Compound & Space group & Theory & Result \\
\hline
tetragonal Cd2CuMgSe4 & I-42m & MACE-MPA-0 (machine-learned potential) & conventional cell volume (Z = 2) 439.2 Å³; volume per atom 27.45 Å³ \\
tetragonal Sn2OS & P4/nmm & optB86b-vdW & conventional cell volume (8 atoms) 176.9 Å³ \\
orthorhombic HgCu2GeS2Se2 & Fmm2 & PBEsol & unit cell volume 675.7 Å³; number of atoms in the cell 32; volume per atom 21.11 Å³ \\
orthorhombic Cu4CdCaO6 & Pmm2 & r2SCAN & volume of the conventional unit cell 144.2 Å³; number of formula units Z 1 \\
NaPb3Ta2O9 & P-3m1 & HSE06 & cell volume (Z = 1) 208.0 Å³ \\
monoclinic Ti2SiGe & P21/m & PBEsol & unit cell volume (16 atoms) 240.8 Å³ \\
orthorhombic MoW2O9 & Cmmm & PET-OMAD-S (machine-learned potential) & conventional cell volume (Z = 2) 360.3 Å³ \\
monoclinic AlBe12B6 & C2/m & r2SCAN & volume of the conventional unit cell 307.4 Å³; number of atoms in the cell 38; volume per atom 8.090 Å³ \\
tetragonal Hg3SeTe2 & I-4m2 & MS2 & unit cell volume (Z = 2) 391.6 Å³ \\
Sr4Hf2Ti2O11 & Pm & r2SCAN & unit cell volume 256.2 Å³; number of atoms in the cell 19 \\
InGa3PSb3 & Cm & PBEsol & volume of the conventional unit cell 355.3 Å³; number of atoms in the cell 16 \\
monoclinic SnSiO4 & P2 & PBE & volume of the unit cell 278.4 Å³; number of formula units Z 3 \\